Calculated properties

According to r2SCAN, V2CIn (space group P63/mmc) has a unit cell volume of 105.9 Å³ and a number of atoms in the cell of 8.
At the r2SCAN+rVV10 level, Tl2Cu2O3 (space group C2/m) shows a unit cell volume (14 atoms) of 230.7 Å³.
According to r2SCAN, YCoNiSi2 (space group I-4m2) has a unit cell volume (Z = 2) of 147.8 Å³.
At the r2SCAN level, Zr2TeSe (space group R3m) shows a unit cell volume (hexagonal axes, 12 atoms) of 267.6 Å³.